Simulation summary

crystal; symmetry; method; result
purple plague (AuAl2); Fm-3m; r2SCAN, for the best-conducting or the mean polarisation; Epl of the lowest plasmon mode (best-conducting or average polarization) 2.23 eV
double perovskite Ca₂MgTeO₆; -; r2SCAN meta-GGA; ΔEf -2.55 eV/atom